At the DFT-r2SCAN level, monoclinic Au3Ag4Pd2 (C2/m) shows a volume-normalized absorption cross section of a small nanosphere in water (400–700 nm) of 25 μm²/μm³ and a volume-normalized absorption cross section of a small nanosphere in water (700–1350 nm) of 4.6 μm²/μm³.